Simulation summary

Calculations on tetragonal AgCuIn2Te4 [I-4] with r²SCAN yield a cell volume V of 514.3 Å³, a number of atoms in the cell of 16 and a volume per atom of 32.15 Å³.
Calculations on Pd5Hg [C2/m] with PBEsol yield a cell volume V of 183.6 Å³ and a number of atoms in the cell of 12.
Calculations on monoclinic HoY2Ag3S6 [C2/m] with r2SCAN+rVV10 yield a cell volume V (24 atoms) of 504.0 Å³ and a volume per atom of 21.00 Å³.
Calculations on orthorhombic Mn5Co6Al [Cmmm] with r²SCAN yield a cell volume V (Z = 2) of 273.8 Å³ and a volume per atom of 11.41 Å³.
With optB88-vdW, we obtain for B2 CoAl [Pm-3m] a cell volume V of 23.40 Å³ and a number of atoms in the cell of 2.
With PBE+U, we obtain for MnCu6Fe2F18 [P321] a cell volume V (27 atoms) of 343.2 Å³.
With PET-OMAD-S (machine-learned potential), we obtain for GeSi5C6 [P3m1] a cell volume V of 127.2 Å³ and a number of formula units Z of 1.
With r²SCAN, we obtain for hexagonal Cs2S [P63/mmc] a cell volume V (6 atoms) of 230.4 Å³.
With r2SCAN-L, we obtain for CuAlBr4 [I-4] a cell volume V (Z = 2) of 346.2 Å³.
Calculations on CsNdHgPo3 [Cmcm] with r2SCAN+rVV10 yield a cell volume V (Z = 4) of 956.2 Å³ and a volume per atom of 39.84 Å³.
With r²SCAN, we obtain for monoclinic Sr2CaRhS6 [P21/c] a cell volume V of 451.1 Å³ and a number of atoms in the cell of 20.
With MACE-MPA-0+D3(BJ) (machine-learned potential), we obtain for triclinic AlSbSSe3 [P1] (remark: doubtful: it relaxed to a cell whose proportions differ from the given one's by over 8%) a cell volume V (6 atoms) of 158.5 Å³.
Calculations on rhombohedral CoCrO3 [R3c] with r2SCAN+U yield a cell volume V (hexagonal axes, 30 atoms) of 274.2 Å³.
With PBE+D3(BJ), we obtain for hexagonal WTaSe2Te2 [P-6m2] a cell volume V of 134.8 Å³ and a number of formula units Z of 1.
Calculations on rhombohedral Ga4PAs2Sb [R3m] with GFN1-xTB (tight binding) yield a cell volume V (hexagonal axes) of 595.8 Å³ and a number of atoms in the cell of 24.
Calculations on ZrTa3Si3Ge [Pm] with r²SCAN yield a cell volume V of 128.0 Å³ and a number of atoms in the cell of 8.